First-principles data

Within r²SCAN, C42 Li1 S8 Tl1 V4 in #143 is found to have a magnetic moment of 0.00 μB/formula unit.
Within r²SCAN, C4 Ca1 Si4 in #166 is found to have a magnetic moment of 0.00 μB/formula unit.
Co1 Cr2 O6 Sn1 in #146 was studied in r²SCAN (remark: another spin order may be lower), where its magnetic moment equals 3.0 μB/formula unit.
Ge1 N1 Sc2 in #194 was studied in r²SCAN, where its magnetic moment equals 0.00 μB/formula unit.